First-principles data

## SrCaIn4O8 (R3m)
r2SCAN + spin-orbit coupling results
spin-orbit-induced spin splitting in the valence band: 12 meV
linear-in-k valence-band spin-splitting parameter: 0.09 eV Å
CB spin splitting: 0.00 meV

## CLaO (No. 12)
r2SCAN + spin-orbit coupling results
spin-orbit-induced spin splitting in the valence band: 0.00 meV
linear-in-k valence-band spin-splitting parameter: 0.00 eV Å
CB spin splitting: 0.00 meV
conduction-band spin-splitting coefficient α: 0.00 eV Å